{"compound": "InCo2Nb2Sb", "space_group": "I-42d, #122", "method": "r2SCAN", "remark": "signs depend on the cell's orientation", "electrooptic constant r63 [pm/V]": 1.62, "electrooptic constant r41 [pm/V]": 1.60}
{"compound": "Pbcn V2C(110) on Fd-3m Bi2Ir2O7(110)", "method": "r2SCAN+rVV10", "ideal work of separation (W_sep) [J m⁻²]": 5.91, "minimum interfacial distance [Å]": 1.70}